Calculated properties

orthorhombic titanium palladium silicide (Ti3Pd4Si4) (Immm); r²SCAN; electrons per atom (filled shells, Ti 3d) 2.9; band centre from the Fermi level (filled shells, Ti 3d) -1.83 eV; electrons per atom (filled shells, Pd 4d) 9.2; band centre from the Fermi level (filled shells, Pd 4d) -4.42 eV; electrons per atom (filled shells, Si 3p) 3.1; band centre from the Fermi level (filled shells, Si 3p) -3.88 eV
CCl3F3Si (C2/m); HSE06+D3(BJ) (remark: doubtful); mean electron effective mass 2.07 electron masses
monoclinic calcium silver bismuth selenide (Ca2AgBiSe4) (P2/m); HSE06; calculated least direct gap 1.57 eV; calculated band gap with spin-orbit coupling 1.01 eV; calculated least direct gap with spin-orbit coupling 1.01 eV
tetragonal Tl2NbO3F (I4mm); r²SCAN+SOC; valence spin splitting 0.00 meV; conduction spin splitting 0.00 meV